rev-vdW-DF2 predicts that a sheet of Ge2NCl [Pmn21] (1 layer) has a cleaving energy of 0.29 J m⁻².
PET-OMAD-S+D3(BJ) (machine-learned potential) gives a sheet of β-GaS [P63/mmc] (3 layers) a cleaving energy of 0.45 J m⁻².
PBE+D3(BJ) gives a sheet of Sb2Se2Te [R-3m] (2 layers) a cleaving energy of 0.43 J m⁻².
PBE+D3(BJ) predicts that a sheet of MoReS4 [Cm] (2 layers) has a cleaving energy of 0.59 J m⁻².
MACE-MPA-0+D3(BJ) (machine-learned potential) gives a sheet of alpha-Bi2Se3 (2 layers) a cleaving energy of 0.37 J m⁻².
rev-vdW-DF2 predicts that a sheet of LiOH [P4/nmm] (2 layers) has a cleaving energy of 0.26 J m⁻².
PBE+D3(BJ) gives a sheet of HfTe2 [P-3m1] (3 layers) a cleaving energy of 0.55 J m⁻².
r2SCAN+rVV10 gives a sheet of PbSnS2 [Amm2] (5 layers) a cleaving energy of 0.72 J m⁻².
DFT (LDA) predicts that a sheet of NiSe [P4/nmm] (2 layers) has a cleaving energy of 0.60 J m⁻².
non-SCC DFTB+LJ (tight binding) predicts that a sheet of C [Fmmm] (4 layers) (remark: doubtful: it includes the strain energy of another functional's geometry) has a cleaving energy of 0.62 J m⁻².
DFT (LDA) predicts that a sheet of 3R-TaS2 [R3m] (4 layers) has a cleaving energy of 0.25 J m⁻².
DFT (LDA) gives a sheet of 6H-CdI2 [P3m1] (2 layers) a cleaving energy of 0.13 J m⁻².
PBE+D3(BJ) predicts that a sheet of Pt4SSe7 [Pm] (1 layer) has a cleaving energy of 0.63 J m⁻².
CHGNet 0.3.0+D3(BJ) (machine-learned potential) gives a sheet of tetradymite-type Sb2SeTe2 (2 layers) a cleaving energy of 0.39 J m⁻².
PBE+D3(BJ) gives a sheet of MnBi2Te4 [R-3m] (2 layers) a cleaving energy of 0.45 J m⁻².
PBE+D3(BJ) predicts that a sheet of CoSe [P4/nmm] (4 layers) has a cleaving energy of 0.73 J m⁻².
DFT (LDA) gives a sheet of PbTiBr6 [R3] (2 layers) a cleaving energy of 0.19 J m⁻².
PBE+D3(BJ) predicts that a sheet of Janus PtSSe [P3m1] (5 layers) has a cleaving energy of 0.77 J m⁻².
SevenNet-0+D3(BJ) (machine-learned potential) gives a sheet of CdI2O6 [P212121] (2 layers) a cleaving energy of 0.86 J m⁻².
PET-OMat-S+D3(BJ) (machine-learned potential) predicts that a sheet of HfZrS4 [C2/m] (2 layers) has a cleaving energy of 0.43 J m⁻².
PBE+D3(BJ) gives a sheet of ZrAsBr [P3m1] (1 layer) a cleaving energy of 0.40 J m⁻².
PBE+D3(BJ) predicts that a sheet of Bi2OS2 [P4/nmm] (1 layer) has a cleaving energy of 0.71 J m⁻².
PBE+D3(BJ) gives a sheet of HfZrO4 [C2/m] (2 layers) a cleaving energy of 0.36 J m⁻².
optB88-vdW gives a sheet of α-SnO (2 layers) a cleaving energy of 0.48 J m⁻².